Calculated properties

HSE03 predicts that cubic Mn2CrSn in F-43m has a unit-cell volume of 304.7 Å³ and a number of atoms in the cell of 16.

rVV10 gives monoclinic Hf2TiSeS5 in Cm a unit cell volume of 401.5 Å³, a number of atoms in the cell of 18 and a volume per atom of 22.31 Å³.

HSE12s gives tetragonal LaMo2Si2C in P4/mmm a volume of the unit cell (6 atoms) of 96.50 Å³ and a volume per atom of 16.08 Å³.

PBEsol predicts that trigonal NbAlN2 in P3m1 has a unit-cell volume (Z = 1) of 47.46 Å³ and a volume per atom of 11.86 Å³.

PET-OMat-S (machine-learned potential) predicts that monoclinic ZrTi6C2N5 in Cm has a volume of the conventional unit cell of 286.0 Å³ and a number of atoms in the cell of 28.

AM05 predicts that rhombohedral Zn2SSe in R3m has a unit cell volume (hexagonal axes) of 250.7 Å³ and a number of formula units Z of 3.

r2SCAN gives monoclinic Ba2(O2)(OH)2 in C2/m a conventional cell volume (Z = 2) of 246.9 Å³.

revPBE gives tetragonal LuPtNiSi2 in I4mm a volume of the conventional unit cell (10 atoms) of 162.8 Å³.

PBEsol gives tetragonal AgLiCaS2 in I-4m2 a conventional cell volume of 214.3 Å³ and a number of atoms in the cell of 10.

r2SCAN predicts that V3CrPd12 in P4/mmm has a cell volume (16 atoms) of 234.4 Å³.

r2SCAN predicts that ScZrCN in P4/mmm has a unit-cell volume of 49.20 Å³ and a number of formula units Z of 1.

mBEEF predicts that tetragonal CuGaAl in P4/nmm has a unit-cell volume of 93.92 Å³ and a number of formula units Z of 2.

r2SCAN gives Li5Ni2H13 in Cm a cell volume of 311.2 Å³, a number of atoms in the cell of 40 and a volume per atom of 7.780 Å³.

r2SCAN gives monoclinic Mg3Hg2Se5 in C2 a volume of the conventional unit cell of 549.8 Å³ and a number of formula units Z of 2.

MACE-MPA-0 (machine-learned potential) gives FePd in R-3m a unit cell volume (hexagonal axes, Z = 3) of 84.51 Å³.

PBEsol gives Hf2TiSiO8 in I-4m2 a cell volume V of 272.0 Å³ and a number of atoms in the cell of 24.

r2SCAN gives cubic MgAuAl in F-43m a unit cell volume (Z = 4) of 237.1 Å³.

r2SCAN predicts that tetragonal BaRh2GeAs in I4mm has a unit cell volume of 216.4 Å³ and a number of formula units Z of 2.

r2SCANh+SOC gives rhombohedral SrSnS3 in R-3c a volume of the unit cell (hexagonal axes, 30 atoms) of 718.6 Å³ and a volume per atom of 23.95 Å³.

PBEsol gives orthorhombic NbNi3 in Fmmm a cell volume of 190.6 Å³ and a number of formula units Z of 4.

HSE06 gives wolframite-type gallium orthotantalate in P2/c a conventional cell volume of 127.1 Å³ and a number of formula units Z of 2.

PBEsol gives orthorhombic V5Mn6Si in Cmmm a conventional cell volume (Z = 2) of 273.3 Å³.

r2SCAN predicts that rhombohedral Mn5S2Te3 in R3m (remark: not the ground state) has a volume of the unit cell (hexagonal axes) of 842.8 Å³, a number of formula units Z of 3 and a volume per atom of 28.09 Å³.

optB88-vdW gives laitakarite (Bi4Se3) a unit cell volume (hexagonal axes, 21 atoms) of 674.6 Å³.

r2SCAN+rVV10 predicts that Ba5Bi5Sb2 in C2/m has a cell volume V of 948.5 Å³, a number of atoms in the cell of 24 and a volume per atom of 39.52 Å³.

PBEsol predicts that NiAs-type nickel monotelluride in P6_3/mmc has a unit cell volume of 70.80 Å³ and a number of atoms in the cell of 4.

HSE06 predicts that LiCuGe2Te3 in Cm has a cell volume of 344.7 Å³ and a number of atoms in the cell of 14.

PET-OMat-S+D3(BJ) (machine-learned potential) gives Cd6Mg5HgS6Te6 in P31m a volume of the conventional unit cell of 692.3 Å³ and a number of formula units Z of 1.

PET-OMat-S (machine-learned potential) gives monoclinic lead oxymolybdate in C2/m a cell volume V (Z = 4) of 590.0 Å³.

rigid-ion Morse (force field) gives trigonal SnGeSi2O8 in P3 a cell volume of 239.0 Å³ and a number of atoms in the cell of 12.

Stillinger-Weber (force field) predicts that tetragonal Zn2SeTe in P-4m2 has a volume of the conventional unit cell of 102.6 Å³ and a number of formula units Z of 1.

r2SCAN+rVV10 predicts that rhombohedral TlOBr in R-3m has a volume of the unit cell (hexagonal axes) of 367.2 Å³, a number of formula units Z of 6 and a volume per atom of 20.40 Å³.